Q: What does DFT-r2SCAN give for triclinic Al2Fe3Si3 in P-1?
A: The constant-volume temperature coefficient of the bandgap at 300 K is -0.24 meV/K, the electron-phonon zero-point renormalization of the band gap (fixed lattice) is -74 meV and the explicit electron-phonon contribution to the Eg shift at 300 K (zero-point plus thermal) is -113 meV.

Task: estimate the DFT-r2SCAN result for tetragonal BiF4Li in I41/a.
Answer: dE_g/dT at 300 K -1.57 meV/K, ΔEg(ZPR) -887 meV, band gap renormalization at 300 K -1136 meV, change in band gap from 0 to 300 K -249 meV and average ion-clamped dielectric constant 2.80

Task: estimate the DFT-r2SCAN result for monoclinic MgO4W in P2/c.
Answer: constant-volume temperature coefficient of the bandgap at 300 K -0.46 meV/K, electron-phonon zero-point renormalization of the band gap (fixed lattice) -543 meV and explicit electron-phonon contribution to the Eg shift at 300 K (zero-point plus thermal) -603 meV